Simulation summary

At the Boltzmann equation in r²SCAN level, AlGaTeO6 (P42nm) (temperature: 300) shows an average lattice thermal conductivity at 300 K (r2SCAN) of 23.7 W/(m K), a 300 K lattice thermal conductivity (LTC) in the lowest-κ direction from r2SCAN Boltzmann transport calculations of 22.81 W/(m K), a highest-to-lowest directional ratio of lattice thermal conductivity κl at 300 K obtained by solving the BTE with r2SCAN force constants of 1.12, a mean relative phonon linewidth at 300 K (BTE, r2SCAN) of 0.85 % and an off-diagonal share of the lattice thermal conductivity at 300 K from r2SCAN Boltzmann transport of 1.36 %.
According to Boltzmann equation in r²SCAN, the neodymium zirconium oxide Nd2Zr2O7 (Fd-3m) (temperature: 300) has an average lattice thermal conductivity at 300 K (r2SCAN) of 1.76 W/(m K), a 300 K lattice thermal conductivity (LTC) in the lowest-κ direction from r2SCAN Boltzmann transport calculations of 1.76 W/(m K), a highest-to-lowest directional ratio of lattice thermal conductivity κl at 300 K obtained by solving the BTE with r2SCAN force constants of 1.00, a mean phonon Γ/ω (r2SCAN, 300 K) of 7.4 % and an off-diagonal share of the lattice thermal conductivity at 300 K from r2SCAN Boltzmann transport of 33.00 %. In the lab, it shows a thermal conductivity of 1.6 W/(m K).
At the Boltzmann equation in r²SCAN level, β-B2O3 (Cmc21) (temperature: 300) shows an average lattice thermal conductivity at 300 K (r2SCAN) of 109.8 W/(m K), a 300 K lattice thermal conductivity (LTC) in the lowest-κ direction from r2SCAN Boltzmann transport calculations of 98.46 W/(m K), a highest-to-lowest directional ratio of lattice thermal conductivity κl at 300 K obtained by solving the BTE with r2SCAN force constants of 1.19, a mean relative phonon linewidth at 300 K (BTE, r2SCAN) of 0.35 % and an off-diagonal share of the lattice thermal conductivity at 300 K from r2SCAN Boltzmann transport of 0.27 %. Experimentally, B2O3 (amorphous) has a thermal conductivity of 0.58 W/(m K) (300 K).